| Compound | Space group | System | Theory | Remark | γ_surf [J/m^2] |
|---|---|---|---|---|---|
| AlIrTiLi (3 3 1) surface | No. 216 | - | r2SCAN meta-GGA | - | 1.85 |
| Al6Ta (0 0 1) surface | No. 139 | 14.3 Å thick layer | MACE-MPA-0 (machine-learned potential) | - | 0.95 |
| Ag2CrGaF8 | Cmmm | (010) surface, 3.8 Å film | PET-OMat-S (machine-learned potential) | - | 0.10 |
| Zn3Mg2S4Te (11-20) surface | No. 160 | 5.9 Å thick layer | r2SCAN meta-GGA | - | 0.41 |
| pyroxene-type GaBiO3 (0 1 2) surface | - | - | r2SCAN meta-GGA | - | 0.65 |
| AgSmAs2 (1 0 0) surface | No. 129 | terminated by AgSmAs2 over AgSmAs2 | r2SCAN meta-GGA | - | 1.22 |
| CuPdLa2 (0 1 0) surface | No. 38 | 7.9 Å thick layer | PET-OMat-S (machine-learned potential) | - | 0.85 |
| Cr5Si3 | I4/mcm | (100) surface, no spin | DFT (PBEsol) | - | 2.51 |
| TmBO3 (10-10) surface | No. 190 | - | r2SCAN meta-GGA | - | 1.34 |
| SrMgAsF | P4/nmm | (101) surface, ending in Sr over MgF | r2SCAN meta-GGA | - | 0.74 |
| RhSr2 (1 0 0) surface | No. 87 | - | r2SCAN meta-GGA | - | 0.30 |
| Bi2MnCa (1 0 0) surface | No. 129 | terminated by Bi2MnCa over Bi2MnCa | r2SCAN+rVV10 | - | 0.77 |
| rock-salt YN (1 0 0) surface | No. 225 | - | r2SCAN meta-GGA | - | 1.13 |
| Zn2NiSm (0 4 1) surface | No. 63 | NM calculation | r2SCAN meta-GGA | - | 1.28 |
| MgRbI3 (30-31) surface | No. 194 | - | r2SCAN+rVV10 | - | 0.17 |
| AlPt3 (3 1 1) surface | No. 221 | 5.8 Å thick layer | r2SCAN meta-GGA | doubtful: the cells may differ in a second way, such as a distortion that only some of them made, so their differences needn't come from the stated change | 2.01 |
| KSiF5 (1 1 -3) surface | No. 8 | - | r2SCAN+rVV10 | - | 0.14 |
| B20-type MnGe (1 1 0) surface | - | - | r2SCAN meta-GGA | - | 0.87 |
| NiScC2 (1 0 0) surface | No. 129 | terminated by NiScC2 over NiScC2 | r2SCAN meta-GGA | - | 2.21 |
| luzonite Ga3AlAs4 | P-43m | (100) surface, ending in half a plane of Ga over 2 As | r2SCAN meta-GGA | - | 0.96 |
| Ca2Zr7O16 | R-3 | (11-23) surface, ending in 5 O over 3 O | r2SCAN meta-GGA | - | 0.97 |
| Mg3ZnSe4 | Pmn21 | (210) surface | r2SCAN meta-GGA | - | 0.46 |
| alpha-B (10-11) surface | No. 166 | 4.0 Å thick layer | DFT-LDA | - | 2.60 |
| TiCo3Al2 | Cmmm | (010) surface, 6.1 Å film | BEEF-vdW | doubtful: it includes the strain energy of another functional's geometry | 2.23 |
| RbSc4As2Te3 | P-6m2 | (0001) surface | r2SCAN meta-GGA | - | 0.46 |
| V3IrO8 (1 0 0) surface | No. 44 | - | r2SCAN meta-GGA | - | 0.46 |
| In4Nd3Li2 (1 2 2) surface | No. 38 | - | r2SCAN meta-GGA | - | 0.96 |
| Al2GdSi2 (11-20) surface | No. 164 | 4.2 Å thick layer | r2SCAN+SOC | doubtful: it includes the strain energy of another functional's geometry | 1.14 |
| AlGa2AsSe3 (1 0 0) surface | No. 1 | - | r2SCAN meta-GGA | - | 0.61 |
| WCaSr2O6 (1 0 -1) surface | No. 14 | terminated by O over O and O | r2SCAN meta-GGA | - | 1.20 |
| SnHfS3 (0 2 1) surface | No. 36 | - | r2SCAN+rVV10 | - | 0.44 |
| Ir2CrTi (1 0 2) surface | No. 139 | - | r2SCAN meta-GGA | - | 2.58 |